DFT results

Q: What does r²SCAN+rVV10 give for C17H11Cl6NO4 [P-1]?
A: The field gradient Vzz (N) is -6.28 ×10²¹ V/m², the field gradient's asymmetry (N) is 0.26, the quadrupole coupling size (N) is 3.11 MHz and the highest NQR line (N) is 2.53 MHz.

Task: estimate the r²SCAN+rVV10 result for C12H9ClN2O [P-1].
Answer: electron density of states mass 3.2 m_e, effective density of conduction states at 300 K 1.4e+20 per cm³, distance to the next conduction band 0.16 eV, hole mass 4.8 m_e, hole density of states mass 7.5 m_e and effective density of valence states at 300 K 5.1e+20 per cm³

Q: What does DFT-PBEsol give for Zr4ZnC2Sb [P-6m2]?
A: The lowest optical phonon at the zone centre (negative if imaginary) is 59.69 cm⁻¹.

Q: What does DFT-r2SCAN give for LaCm3O4Cl4 [Amm2]?
A: The electron mass (along a) is 1.2 m_e, the electron mass (along b) is 2.1 m_e and the electron mass (along c) is 3.4 m_e.

Q: What does DFT-r2SCAN give for HoAgPb (0001) [P63mc] (terminated by Ag over Pb and, on the other side, terminated by Ho over Pb)?
A: The mean surface energy is 1.27 J/m² and the mean tensile surface stress averaged over directions is -0.3 N/m.

Task: estimate the DFT-r2SCAN result for V2Ni3Ga [Cmmm].
Answer: formation energy -0.22 eV/atom

Q: What does r²SCAN+rVV10 give for IST [Immm]?
A: The shear modulus is 27 GPa and the Young's modulus is 69 GPa.

Q: What does DFT-r2SCAN give for MgZnGa2 [Pnma]?
A: The colour CIELAB (L*) is 90, the colour CIELAB (a*) is -1, the colour CIELAB (b*) is -2 and the colour CIELAB (C*) is 2.

Task: estimate the DFT-r2SCAN result for Ce2NpTaN6 [P21/c].
Answer: mean Bader basin volume (Ce) 16.8 Å³, mean Bader basin volume (Np) 14.1 Å³, mean Bader basin volume (Ta) 9.8 Å³ and mean Bader basin volume (N) 12.9 Å³

Task: estimate the DFT-r2SCAN result for NbMo2 [Fmmm].
Answer: formation energy -0.07 eV/atom

Task: estimate the r²SCAN shifted to the HSE06 gap result for RuGa3 [P42/mnm].
Answer: refractive index at 589 nm (across c) 4.84 and refractive index at 589 nm (along c) 4.31

Task: estimate the r²SCAN+rVV10 result for BiAlO4 [I41md].
Answer: shear modulus 89 GPa and Young's modulus 230 GPa

Task: estimate the DFT-r2SCAN result for B2 ErMg.
Answer: colour CIELAB (L*) 79, colour CIELAB (a*) 2, colour CIELAB (b*) 1 and colour CIELAB (C*) 2

Q: What does DFT-r2SCAN give for CsFe2As2 [I4/mmm]?
A: The field gradient Vzz (Cs) is -8.97 ×10²¹ V/m², the field gradient's asymmetry (Cs) is 0.20, the quadrupole coupling size (Cs) is 0.744 MHz, the highest NQR line (Cs) is 0.159 MHz, the field gradient Vzz (Fe) is 6.17 ×10²¹ V/m² and the field gradient's asymmetry (Fe) is 0.12.

Q: What does DFT-r2SCAN give for SrMg9Au2 [I41/amd]?
A: The field gradient Vzz (Sr) is -1.11 ×10²¹ V/m², the field gradient's asymmetry (Sr) is 0.00, the quadrupole coupling size (Sr) is 8.16 MHz and the highest NQR line (Sr) is 1.36 MHz.

Q: What does DFT-PBEsol give for TiRh3In2 [P4/mmm]?
A: The density of states within about 0.4 eV of the Fermi level is 0.566 states/eV per atom.

Q: What does DFT-HSE06 give for the Ag interstitial (Ag_i) in melt-quenched amorphous O-Nb (28.6 at.% Nb, balance O) (remark: this method failed its lab check; a learned potential made the glass; the carrier often lies away from the defect)?
A: The standard deviation over sites of the transition level above valence band (+1/0) is 0.08 eV, the standard deviation over sites of the transition level above valence band (0/-1) is 0.10 eV and the standard deviation over sites of the transition level above valence band (+1/-1) is 0.09 eV.

Q: What does DFT-r2SCAN give for C [Fd-3m] (at 600 K)?
A: The cubic forces at classical thermal displacements percent of harmonic is 9, the four phonon percent of heat carrying phonons scattering is 6 and the tunnelling percent of conductivity is 0.00.

Task: estimate the DFT-r2SCAN result for Ga2Sn4BiAs [Aem2] ((001)-plane biaxial strain: +2.4%).
Answer: lattice constant a 9.170 Å, lattice constant b 9.118 Å, lattice constant c 12.34 Å, density 5.784 g/cm³, mean distance to the nearest neighbour 2.714 Å and shortest distance from Ga to its first shell of neighbours 2.651 Å

Q: What does r²SCAN+U give for lithium iron(III) pyrophosphate [C2]?
A: The energy above hull is 0.0 meV/atom and the density is 3.38 g/cm³.

Task: estimate the DFT-HSE06 result for SrAs4 [P41212].
Answer: calculated band gap 1.56 eV

Task: estimate the r²SCAN+rVV10 result for Bi3CmS6 [P21/m].
Answer: energy above hull 10 meV/atom, cohesive energy 3.93 eV/atom, density 6.99 g/cm³, net moment 0.00 μB per formula unit and formation energy with spin-orbit coupling -0.801 eV/atom

Q: What does DFT-r2SCAN give for NaPaGeO5 [C2/c]?
A: The mean Bader charge (Na) is 0.91 e, the mean Bader charge (Pa) is 3.04 e, the mean Bader charge (Ge) is 2.47 e and the mean Bader charge (O) is -1.28 e.

Q: What does DFT-r2SCAN give for BeIn2SnAs2P2 [Fmm2]?
A: The density is 4.93 g/cm³, the energy above competing phases is 45 meV/atom and the cohesive energy is 3.34 eV/atom.

Q: What does DFT-r2SCAN give for Mg5CuGa4 [P4/mmm]?
A: The interband ε2 (3 eV) is 9.4 and the interband ε2 (5 eV) is 3.0.

Q: What does DFT-r2SCAN give for LaCuMgSe3 [P21/m] (300 K)?
A: The lattice thermal conductivity is 1.8 W/(m K), the isotopically pure lattice thermal conductivity is 1.8 W/(m K), the lattice thermal conductivity in 100 nm grains is 1.3 W/(m K), the lattice thermal diffusivity is 1.1 mm²/s, the isochoric heat capacity is 1.73 MJ/(m³ K) and the heat capacity weighted anharmonic linewidth percent of frequency is 3.8.

Q: What does DFT-PBEsol give for La2AsTe [R-3m] ((11-20)-plane biaxial strain: -1%) (remark: without LO-TO splitting)?
A: The highest zone-center phonon is 182 cm-1.

Task: estimate the DFT-HSE06 result for K3NiPd2O6 [C2/m].
Answer: sizes of the largest moments within atomic spheres (Ni) 1.71 μB and sizes of the largest moments within atomic spheres (Pd) 0.32 μB

Task: estimate the DFT-r2SCAN result for K2LiPt2O6 [C2/m].
Answer: calculated band gap 0.00 eV

Q: What does DFT-r2SCAN give for SrIn4Sn4 [P42/nmc]?
A: The states at the Fermi level is 0.18 per eV per atom.

Q: What does HSE06 + spin-orbit coupling give for the GaAs1−xSbx (x = 0.875)/Al0.0625Ga0.9375As0.4375Sb0.5625 interface grown on GaAs0.4375Sb0.5625(001)?
A: The electron barrier from the first layer into the second is -0.210 eV, the hole barrier from the first layer into the second is 0.329 eV, the calculated first layer's gap is 0.642 eV and the calculated second layer's gap is 0.762 eV.

Task: estimate the DFT-r2SCAN result for SrY2Zn6 [P6/mmm].
Answer: plasma frequency 4.48 eV, rms Fermi velocity 4.51 ×10⁵ m/s, resistivity times mean free path 12.3 ×10⁻¹⁶ Ω m², lowest plasma frequency 3.86 eV, highest plasma frequency 5.52 eV and resistivity times mean free path along best axis 8.44 ×10⁻¹⁶ Ω m²